formula  space group  system  method  remark  result
a-La–Ti–Ta–O (13.6 at.% La, 10.9 at.% Ti, 9.5 at.% Ta and 66 at.% O)  -  -  r²SCAN+rVV10  a learned potential made the glass; this method failed its lab check; its conductivities tend to be low  Allen-Feldman thermal conductivity at 300 K 0.725 W/(m K); thermal diffusivity at 300 K 0.320 mm²/s
Br4Li2Mg  Cmmm  point defect V_{Li}  r²SCAN with HSE06 band edges  further charges may be stable  zero phonon line (electron capture at charge 0) 4.41 eV; relaxation energy (electron capture at charge 0) 1.73 eV; mean phonon energy (electron capture at charge 0) 22 meV; lower bound on the Huang Rhys factor (electron capture at charge 0) 77.0; classical barrier to nonradiative capture (electron capture at charge 0) 1.03 eV; emission peak if radiative (electron capture at charge 0) 2.68 eV
C2H4CdN8O2  P-1  point defect V_{N}, Wyckoff 2i, x = 0.24, y = 0.89, z = 1.0, at equilibrium with the decomposition phases  r²SCAN+rVV10 with HSE06 band edges  -  formation energy with Fermi level at valence band top (charge +1) 2.20 eV; formation energy with Fermi level at valence band top (charge 0) 3.02 eV; formation energy with Fermi level at valence band top (charge -1) 6.03 eV
C15H12ClFN2O5  P-1  -  r²SCAN+rVV10  -  formation energy -0.23 eV/atom
NiO6SnTe  P-31c  T/K = 600  r²SCAN+U  -  cubic forces at classical thermal displacements percent of harmonic 18; four phonon percent of heat carrying phonons scattering 5; tunnelling percent of conductivity 5
O5Sc4  I4/m  (110) surface, Sc-terminated, with O and Sc beneath  DFT-r2SCAN  -  work function 2.98 eV
BiSe3Sn  P2_1/m  -  DFT (LDA)  -  density of states within about 0.4 eV of the Fermi level 0.406 states/eV per atom
AgGaMo2O8  P-3m1  -  DFT-r2SCAN  -  electrons per atom (filled shells, Mo 4d) 3.4; band centre from the valence band top (filled shells, Mo 4d) -4.42 eV; electrons per atom (filled shells, O 2p) 4.8; band centre from the valence band top (filled shells, O 2p) -2.83 eV